First-principles data

According to r2SCAN+U, V3O5 (P-1) has an avg. Bader charge (V) of 2.04 e and an avg. Bader charge (O) of -1.22 e.
According to r2SCAN meta-GGA, Pd7SnSb2As2 (I4/mmm) has an interband ε2 at 0.5 eV of 44, an interband ε2 at 0.75 eV of 44, an interband ε2 at 1 eV of 52, an interband ε2 at 1.25 eV of 48, an interband ε2 at 1.5 eV of 40 and an interband ε2 at 2 eV of 23.